{"formula": "AgMnTiSe4", "sg": "Imma", "xc": "DFT-r2SCAN", "magnetic moment [μB/atom]": 0.0}
{"formula": "RbSr₂PuBr₈", "sg": "P2/m, monoclinic", "xc": "r2SCAN+rVV10", "magnetic moment [μB/atom]": 0.4}
{"formula": "Sr₂TiO₃F₂", "sg": "P4/nmm, tetragonal", "case": "(100) surface, t_film = 7.5 Å", "xc": "DFT-PBEsol", "surface ionization energy [eV]": 5.7}
{"formula": "Cs2Au2Tl", "sg": "C2/c", "xc": "DFT-r2SCAN", "interband ε2 (0.5 eV)": 27, "interband ε2 (0.75 eV)": 14, "interband ε2 (1 eV)": 11, "interband ε2 (1.25 eV)": 10, "interband ε2 (1.5 eV)": 11, "interband ε2 (2 eV)": 12}
{"formula": "CaHfCu4Al2", "sg": "P-6m2", "case": "W substituting for Hf, 1 in 4", "xc": "DFT-r2SCAN", "substitution energy [eV]": 2.2}
{"formula": "Pt₄ZnAl₃", "sg": "I4/mmm, tetragonal", "xc": "DFT-r2SCAN", "plasma frequency [eV]": 6.63, "rms Fermi velocity [×10⁵ m/s]": 8.91, "resistivity times mean free path [×10⁻¹⁶ Ω m²]": 11.7, "lowest plasma frequency [eV]": 5.23, "highest plasma frequency [eV]": 8.78, "resistivity times mean free path along best axis [×10⁻¹⁶ Ω m²]": 7.50}
{"formula": "TaCo₂Zn", "sg": "Fm3̄m, cubic", "xc": "DFT-r2SCAN", "elastic constant (C11) [GPa]": 289, "elastic constant (C12) [GPa]": 146, "elastic constant (C44) [GPa]": 141}
{"formula": "SrCaTe2", "sg": "R-3m", "case": "(10-17) surface, ending in half a plane of Sr over Te", "xc": "r2SCAN+rVV10", "tensile surface stress averaged over directions [N/m]": 0.2}